rhombohedral Ga7P6As (R3m) / PET-MAD-S 1.6 (machine-learned potential) / cell volume V (hexagonal axes) 863.7 Å³ / number of atoms in the cell 42
monoclinic MoW3 (P2/m) / PBE / cell volume V 64.06 Å³ / number of formula units Z 1
CuSn2 (Fm-3m) / PET-OMat-S (machine-learned potential) / cell volume V 274.3 Å³ / number of formula units Z 4
hexagonal PdCaAs (P-6m2) / SOGGA / cell volume V 60.81 Å³ / number of formula units Z 1